Computed values

indium gallium zinc oxide (InGaZnO4) (space group P2/m), V_{Zn}–Hf_{In} complex, ordered mixed crystal / PBE0 (remark: the host may rearrange around Hf_In–v_Zn(+1); the host may rearrange around v_Zn(0)) / E_b ((Hf_{In}-V_{Zn})^{•} from Hf_{In}^{•} + V_{Zn}^{×}, positive = bound) 0.32 eV
Ba2SrAl2P4 (space group C2/m) / r2SCAN+rVV10 / E above hull 30 meV per atom / energy of cohesion 4.28 eV per atom / mass density 3.84 g/cm3
CsAgZnCl5 (space group C2/c) / r2SCAN+rVV10 / c-axis hole mass m_h,c 0.45 m0 / m_h* along b 33 m0
FeIn2PuO8 (space group Cmmm) / r2SCAN+U / V_zz(Fe) -11.1 ×10²¹ V/m² / quadrupole asymmetry parameter for iron 0.33 / V_zz(In) 10.3 ×10²¹ V/m² / quadrupole asymmetry parameter for indium 0.43 / In quadrupolar coupling constant C_Q (absolute value) 193 MHz / highest nuclear quadrupole resonance frequency of indium 31.7 MHz
AlMoO3 (space group P21/m), temp. 600 K / r2SCAN+U / cubic anharmonic force as a percentage of the harmonic force at classical thermal displacements 20 / four-phonon percentage of the total scattering rate of heat-carrying phonons 8 / percentage contribution of tunneling to thermal conductivity 3
Cr3TiTe6 (space group P-31m) / r2SCAN with spin-orbit coupling in second variation / r2SCAN orbital moment on the atom with the largest magnetic moment 0.042 Bohr magnetons
Rh2AuZn3 (space group Cmmm) / optB86b-vdW / enthalpy of formation -0.38 eV per atom
Ir3PdSi4 (space group Pm) / r²SCAN / modulus of elasticity in shear 102 GPa / E 263 GPa / Poisson's ratio σ 0.29 / mass density 11.5 g/cm3 / bulk modulus 207 GPa / A^U 0.50
Pr2Ti2O5S2 (space group I4/mmm) / r²SCAN / average on-site force constant of Pr 202 N/m / average on-site force constant of Ti 318 N/m / average on-site force constant of O 173 N/m / average on-site force constant of S 127 N/m
BaSc2Mg (space group Fm-3m) / PET-OMat-S (machine-learned potential) / volume 29.8 Å³ per atom
Tl3BiTe4 (space group I4/mmm) / r²SCAN / enthalpy of formation -0.25 eV per atom
Cu2TaF8 (space group P-3m1) / r2SCAN+U / theoretical insulating-spin bandgap 3.00 eV